First-principles data

When AgAuF4 (Fddd) is calculated with r2SCAN meta-GGA, the static permittivity is 6.2.

We ran r2SCAN meta-GGA on Ca₈Au₃As₂ (Cmmm, no. 65) and found that its interband ε2 (0.5 eV) is 43, its interband ε2 (0.75 eV) is 27, its interband ε2 (1 eV) is 23, its interband ε2 (1.25 eV) is 12, its interband ε2 (1.5 eV) is 8.0 and its interband ε2 (2 eV) is 3.5.